DFT results

| Formula | Space group | Method | dip position in the reflection spectrum [nm] | R at the reflectance dip [%] |
|---|---|---|---|---|
| Sc3Ru3Ga2B | P-62m | r2SCAN | 480 | 45 |
| Ru2MoGa | P4/mmm | r2SCAN | 440 | 54 |
| La3CoIn | P63/mmc | r2SCAN | 520 | 52 |
| Cs2CdF5 | P4/mmm | r2SCAN | 660 | 5 |
| WNiIr | Imm2 | r2SCAN | 420 | 57 |
| SrPt2ZnIn | I-4m2 | r2SCAN | 550 | 47 |
| LaAgSi | Immm | r2SCAN | 400 | 35 |
| HfNbSnC | P63mc | r2SCAN | 400 | 44 |